DFT results

| crystal | symmetry | functional | result |
|---|---|---|---|
| Ac1 Al3 O7 Sr1 | No. 35 | DFT (r2SCAN) | square root of the a-axis mean-square displacement of Sr at 298 K 0.070 Å; rms displacement of Sr along the b axis at 298 K 0.096 Å; rms thermal displacement of Sr atoms parallel to c at 298 K 0.082 Å; square root of the a-axis mean-square displacement of Al at 298 K 0.067 Å; rms displacement of Al along the b axis at 298 K 0.067 Å; rms thermal displacement of Al atoms parallel to c at 298 K 0.068 Å |
| F6 Fe1 Sr2 | No. 14 | r²SCAN+U | square root of the a-axis mean-square displacement of Sr at 298 K 0.117 Å; rms displacement of Sr along the b axis at 298 K 0.091 Å; rms thermal displacement of Sr atoms parallel to c at 298 K 0.108 Å; square root of the a-axis mean-square displacement of Fe at 298 K 0.104 Å; rms displacement of Fe along the b axis at 298 K 0.093 Å; rms thermal displacement of Fe atoms parallel to c at 298 K 0.110 Å |
| Cu2NiO3 | Pmmn | r²SCAN+U | square root of the a-axis mean-square displacement of O at 298 K 0.071 Å; rms displacement of O along the b axis at 298 K 0.078 Å; rms thermal displacement of O atoms parallel to c at 298 K 0.088 Å |
| Cd1 Se1 Te1 Zn1 | No. 160 | r²SCAN+rVV10 | rms thermal displacement of Se atoms parallel to c at 298 K 0.116 Å; Se RMS displacement ⊥ c at 298 K 0.124 Å |
| F5 Li2 Mn1 | No. 15 | r²SCAN+U | square root of the a-axis mean-square displacement of F at 298 K 0.117 Å; rms displacement of F along the b axis at 298 K 0.105 Å; rms thermal displacement of F atoms parallel to c at 298 K 0.118 Å |
| Ag1 Cu1 S1 | No. 63 | DFT (r2SCAN) | square root of the a-axis mean-square displacement of S at 298 K 0.127 Å; rms displacement of S along the b axis at 298 K 0.125 Å; rms thermal displacement of S atoms parallel to c at 298 K 0.134 Å |
| AgCuGaF6 | C2/c | DFT (r2SCAN) | square root of the a-axis mean-square displacement of Ag at 298 K 0.144 Å; rms displacement of Ag along the b axis at 298 K 0.136 Å; rms thermal displacement of Ag atoms parallel to c at 298 K 0.116 Å; square root of the a-axis mean-square displacement of Cu at 298 K 0.110 Å; rms displacement of Cu along the b axis at 298 K 0.102 Å; rms thermal displacement of Cu atoms parallel to c at 298 K 0.146 Å |
| H1 N2 P1 | No. 13 | DFT (r2SCAN) | square root of the a-axis mean-square displacement of H at 298 K 0.106 Å; rms displacement of H along the b axis at 298 K 0.203 Å; rms thermal displacement of H atoms parallel to c at 298 K 0.230 Å |
| Ba1 Ca1 Mn2 O5 | No. 123 | r²SCAN+U | rms thermal displacement of O atoms parallel to c at 298 K 0.090 Å; O RMS displacement ⊥ c at 298 K 0.073 Å |
| ZnC2O4 | P21/c | DFT (r2SCAN) | square root of the a-axis mean-square displacement of O at 298 K 0.077 Å; rms displacement of O along the b axis at 298 K 0.110 Å; rms thermal displacement of O atoms parallel to c at 298 K 0.110 Å |
| Ir1 O6 Sc2 | No. 136 | DFT (r2SCAN) | rms thermal displacement of Sc atoms parallel to c at 298 K 0.060 Å; Sc RMS displacement ⊥ c at 298 K 0.074 Å; rms thermal displacement of Ir atoms parallel to c at 298 K 0.048 Å; Ir RMS displacement ⊥ c at 298 K 0.053 Å; rms thermal displacement of O atoms parallel to c at 298 K 0.071 Å; O RMS displacement ⊥ c at 298 K 0.082 Å |
| wurtzite-stannite Cu2HgSiSe4 | - | DFT (r2SCAN) | square root of the a-axis mean-square displacement of Si at 298 K 0.096 Å; rms displacement of Si along the b axis at 298 K 0.095 Å; rms thermal displacement of Si atoms parallel to c at 298 K 0.092 Å; square root of the a-axis mean-square displacement of Se at 298 K 0.107 Å; rms displacement of Se along the b axis at 298 K 0.108 Å; rms thermal displacement of Se atoms parallel to c at 298 K 0.101 Å |
| Fe2 S1 Se1 | No. 99 | r²SCAN+rVV10 | rms thermal displacement of Fe atoms parallel to c at 298 K 0.132 Å; Fe RMS displacement ⊥ c at 298 K 0.099 Å; rms thermal displacement of Se atoms parallel to c at 298 K 0.109 Å; Se RMS displacement ⊥ c at 298 K 0.113 Å; rms thermal displacement of S atoms parallel to c at 298 K 0.111 Å; S RMS displacement ⊥ c at 298 K 0.112 Å |
| Ga2 La1 O6 Y1 | No. 26 | DFT (r2SCAN) | square root of the a-axis mean-square displacement of Ga at 298 K 0.059 Å; rms displacement of Ga along the b axis at 298 K 0.060 Å; rms thermal displacement of Ga atoms parallel to c at 298 K 0.060 Å; square root of the a-axis mean-square displacement of O at 298 K 0.076 Å; rms displacement of O along the b axis at 298 K 0.075 Å; rms thermal displacement of O atoms parallel to c at 298 K 0.076 Å |
| Ca4SbAsO | I4mm | DFT (r2SCAN) | rms thermal displacement of Ca atoms parallel to c at 298 K 0.104 Å; Ca RMS displacement ⊥ c at 298 K 0.103 Å; rms thermal displacement of Sb atoms parallel to c at 298 K 0.082 Å; Sb RMS displacement ⊥ c at 298 K 0.090 Å; rms thermal displacement of As atoms parallel to c at 298 K 0.087 Å; As RMS displacement ⊥ c at 298 K 0.096 Å |
| Ru1 Zn3 | No. 139 | DFT (r2SCAN) | rms thermal displacement of Ru atoms parallel to c at 298 K 0.067 Å; Ru RMS displacement ⊥ c at 298 K 0.071 Å; rms thermal displacement of Zn atoms parallel to c at 298 K 0.080 Å; Zn RMS displacement ⊥ c at 298 K 0.079 Å |
| Cs3CoBr5 | I4/mcm | r²SCAN+U+rVV10 | rms thermal displacement of Cs atoms parallel to c at 298 K 0.178 Å; Cs RMS displacement ⊥ c at 298 K 0.169 Å; rms thermal displacement of Co atoms parallel to c at 298 K 0.136 Å; Co RMS displacement ⊥ c at 298 K 0.159 Å; rms thermal displacement of Br atoms parallel to c at 298 K 0.179 Å; Br RMS displacement ⊥ c at 298 K 0.184 Å |
| CuGeSiP3 | Cm | DFT (r2SCAN) | square root of the a-axis mean-square displacement of Si at 298 K 0.076 Å; rms displacement of Si along the b axis at 298 K 0.078 Å; rms thermal displacement of Si atoms parallel to c at 298 K 0.077 Å; square root of the a-axis mean-square displacement of P at 298 K 0.077 Å; rms displacement of P along the b axis at 298 K 0.079 Å; rms thermal displacement of P atoms parallel to c at 298 K 0.077 Å |
| CrWO4 | Cmmm | r²SCAN+U | square root of the a-axis mean-square displacement of Cr at 298 K 0.054 Å; rms displacement of Cr along the b axis at 298 K 0.052 Å; rms thermal displacement of Cr atoms parallel to c at 298 K 0.051 Å; square root of the a-axis mean-square displacement of W at 298 K 0.048 Å; rms displacement of W along the b axis at 298 K 0.052 Å; rms thermal displacement of W atoms parallel to c at 298 K 0.050 Å |
| O3 Se1 Zn1 | No. 61 | DFT (r2SCAN) | square root of the a-axis mean-square displacement of Zn at 298 K 0.099 Å; rms displacement of Zn along the b axis at 298 K 0.089 Å; rms thermal displacement of Zn atoms parallel to c at 298 K 0.111 Å; square root of the a-axis mean-square displacement of Se at 298 K 0.081 Å; rms displacement of Se along the b axis at 298 K 0.087 Å; rms thermal displacement of Se atoms parallel to c at 298 K 0.096 Å |
| Nb2Co2InSb | I-42d | DFT (r2SCAN) | rms thermal displacement of Sb atoms parallel to c at 298 K 0.062 Å; Sb RMS displacement ⊥ c at 298 K 0.061 Å |
| Mg2 S1 Se1 | No. 156 | DFT (r2SCAN) | rms thermal displacement of Mg atoms parallel to c at 298 K 0.123 Å; Mg RMS displacement ⊥ c at 298 K 0.115 Å; rms thermal displacement of Se atoms parallel to c at 298 K 0.115 Å; Se RMS displacement ⊥ c at 298 K 0.109 Å; rms thermal displacement of S atoms parallel to c at 298 K 0.112 Å; S RMS displacement ⊥ c at 298 K 0.105 Å |
| Sc4 Se1 Te5 | No. 12 | r²SCAN+rVV10 | square root of the a-axis mean-square displacement of Se at 298 K 0.089 Å; rms displacement of Se along the b axis at 298 K 0.088 Å; rms thermal displacement of Se atoms parallel to c at 298 K 0.092 Å |
| beta-Sr2SiO4 | No. 14 | DFT (r2SCAN) | square root of the a-axis mean-square displacement of Sr at 298 K 0.092 Å; rms displacement of Sr along the b axis at 298 K 0.074 Å; rms thermal displacement of Sr atoms parallel to c at 298 K 0.089 Å; square root of the a-axis mean-square displacement of Si at 298 K 0.070 Å; rms displacement of Si along the b axis at 298 K 0.065 Å; rms thermal displacement of Si atoms parallel to c at 298 K 0.070 Å |